Compound & Method & Result \\
\hline
Ir$_{2}$P(111)/Zn$_{3}$Mo$_{2}$O$_{9}$(001) interface & r2SCAN+rVV10 & shortest interatomic distance across the interface 2.11 Å; interfacial dipole energy 0.09 eV \\
Cu$_{3}$VS$_{4}$(110)/InGaSb$_{2}$(100) [zincblende (110)] interface & r2SCAN+rVV10 & shortest interatomic distance across the interface 2.47 Å \\
Cu(100)/SrCeN$_{2}$(10-14) interface & r2SCAN+rVV10 & shortest interatomic distance across the interface 2.03 Å; interfacial dipole energy 2.56 eV \\
P63/mmc Nb2AlC(0001) on Pmc21 AlGaN2(100) [wurtzite (11-20)] & r2SCAN+rVV10 & shortest interatomic distance across the interface 2.17 Å; interfacial dipole energy 0.654 eV \\
P2/c Lu2WO6(001) on I-42m Cu2HgGeS4(110) & r2SCAN+rVV10 & shortest interatomic distance across the interface 1.84 Å; interfacial dipole energy -0.70 eV \\
NdPt$_{2}$(111)/As$_{2}$SO$_{6}$(001) interface & r2SCAN+rVV10 & shortest interatomic distance across the interface 2.22 Å; interfacial dipole energy -1.97 eV \\
R-3m Bi3Se4(0001) on I4/mmm XeF2(110) & r2SCAN+rVV10 & shortest interatomic distance across the interface 3.46 Å; interfacial dipole energy 0.09 eV \\
Pt(100)/SrS(100) interface & r2SCAN+rVV10 & shortest interatomic distance across the interface 2.34 Å; interfacial dipole energy 2.56 eV \\
P-43m Cu3VS4(110) on P63/mmc WS2(0001) & r2SCAN+rVV10 & shortest interatomic distance across the interface 2.18 Å \\
Ag(100)/RuGa$_{2}$(111) interface & r2SCAN+rVV10 & shortest interatomic distance across the interface 2.49 Å; interfacial dipole energy -0.41 eV \\
P63/m LaBr3(10-11) on Fd-3m Ge(100) & r2SCAN+rVV10 & shortest interatomic distance across the interface 2.69 Å \\
TiAl(110)/ZnAl$_{2}$O$_{4}$(100) interface & r2SCAN+rVV10 & shortest interatomic distance across the interface 1.83 Å; interfacial dipole energy -1.32 eV \\
Fm-3m TaC(100) on R-3m CaCN2(01-12) & r2SCAN+rVV10 & shortest interatomic distance across the interface 2.35 Å; interfacial dipole energy 0.926 eV \\
Al(111)/K$_{2}$Te(111) interface & r2SCAN+rVV10 & shortest interatomic distance across the interface 2.80 Å; interfacial dipole energy 1.81 eV \\
hexagonal NbN(10-11)/BaCu$_{2}$S$_{2}$(100) interface & r2SCAN+rVV10 & shortest interatomic distance across the interface 2.01 Å; interfacial dipole energy -0.62 eV \\
I4/mcm Hf2Si(211) on R-3m RbSmS2(0001) & r2SCAN+rVV10 & shortest interatomic distance across the interface 3.73 Å; interfacial dipole energy 2.20 eV \\